Computed values

Task: estimate the DD-RSH-CAM result for Al on N's site in ScAl7N8 (Cm) (site 4b at 0.03 0.26 0.18) (remark: further charges may be stable).
Answer: (0/-1) level relative to the valence band maximum 5.77 eV and (0/-1) level's depth below the conduction band minimum 0.30 eV